Calculated properties

SiPCl in P1 by PET-MAD-S 1.6+D3(BJ) (machine-learned potential) → volume of the conventional unit cell (6 atoms) 155.9 Å³
BiSbSiO₆ in P312 by r2SCAN → volume of the conventional unit cell 109.4 Å³, number of formula units Z 1, volume per atom 12.16 Å³
La₂YTi₃O₉ in P3̄m1 by MACE-MPA-0 (machine-learned potential) → volume of the conventional unit cell (15 atoms) 183.5 Å³
Ni₂SnSb in P6̄m2 by PET-OMat-S (machine-learned potential) → volume of the conventional unit cell (4 atoms) 69.45 Å³
NaGeBrF2 in P21/m by r2SCAN → volume of the conventional unit cell (Z = 2) 223.5 Å³
HfLiNi in I4mm by r2SCAN+rVV10 → volume of the conventional unit cell (Z = 2) 89.41 Å³
CuGaP in Pmm2 by r2SCAN+rVV10 → volume of the conventional unit cell 1324 Å³, number of atoms in the cell 78
stannous oxide in Fm3̄m by PBEsol → volume of the conventional unit cell (Z = 4) 127.8 Å³
HfTa₂Bi in P4/nmm by r2SCAN+rVV10 → volume of the conventional unit cell (8 atoms) 177.1 Å³
Zr₂CuPdAl₂ in C2/m by LDA (remark: doubtful) → volume of the conventional unit cell (12 atoms) 191.2 Å³
Fr₂Li₂Hg₂Te₃Se in C2 by PBEsol → volume of the conventional unit cell 640.2 Å³, number of atoms in the cell 20
Nowotny–Juza LiCdP by optB88-vdW → volume of the conventional unit cell (Z = 4) 234.9 Å³
SbNb₂PO₁₀ in Pm by PBE → volume of the conventional unit cell (14 atoms) 206.2 Å³
Sn₅Zn₂Se₃Te₄ in Imm2 by PBEsol → volume of the conventional unit cell (28 atoms) 748.5 Å³
Nb2Au in P4/nmm by r2SCAN → volume of the conventional unit cell (6 atoms) 106.9 Å³
BaZrSi₂O₇ in P2₁/c by r2SCAN → volume of the conventional unit cell (44 atoms) 619.1 Å³